Simulation summary

| Crystal | Space group | Theory | MAE per unit volume K in r2SCAN with self-consistent spin-orbit coupling [MJ/m³] | MCA energy per magnetic atom calculated self-consistently with r²SCAN [meV] |
|---|---|---|---|---|
| Fe6CoAl | R-3m, no. 166 | r²SCAN with spin-orbit coupling, self-consistent | 0.20 | 0.017 |